Simulation summary

SiO2 (P21)
functional: DFT (PBEsol)
conduction-band effective mass: 0.55 m0
experiment: SiO2 (amorphous): electron mass = 0.5 m_e (film, tunnelling effective mass, thermally grown thin oxide, Fowler-Nordheim tunnelling)

YCuOTe (No. 129)
functional: DFT (PBEsol)
conduction-band effective mass: 1.15 m0

magnesium chromium vanadium sulfide MgCrVS<sub>4</sub> (No. 74)
functional: r2SCAN meta-GGA
conduction-band effective mass: 1.30 m0

potassium europium vanadium oxide K<sub>3</sub>EuV<sub>2</sub>O<sub>8</sub> (No. 11)
functional: r2SCAN meta-GGA
conduction-band effective mass: 22.00 m0

ScBiSe3 (P-1), on the lattice of ScBiS3
functional: r2SCAN meta-GGA
conduction-band effective mass: 1.22 m0

C<sub>10</sub>H<sub>12</sub>N<sub>6</sub>O<sub>4</sub>S<sub>2</sub> (No. 2)
functional: r²SCAN+rVV10
conduction-band effective mass: 4.20 m0

Ba<sub>3</sub>S<sub>4</sub>I<sub>2</sub> (No. 15)
functional: r²SCAN+rVV10
conduction-band effective mass: 1.30 m0

TlAgCa2Br6 (R3)
functional: r²SCAN+rVV10
conduction-band effective mass: 0.86 m0

lutetium scandium indium nitride LuSc<sub>2</sub>InN<sub>4</sub> (No. 139)
functional: DFT (PBEsol)
conduction-band effective mass: 0.28 m0

rubidium strontium cadmium fluoride Rb<sub>3</sub>SrCd<sub>2</sub>F<sub>9</sub> (No. 164)
functional: r2SCAN meta-GGA
conduction-band effective mass: 0.52 m0

PbFCl-type ZrOS
functional: r2SCAN meta-GGA
conduction-band effective mass: 0.44 m0

C<sub>2</sub>H<sub>8</sub>ClN<sub>5</sub>O (No. 2), uniaxially strained by -3% along [001]
functional: optB86b-vdW
remark: doubtful
conduction-band effective mass: 4.36 m0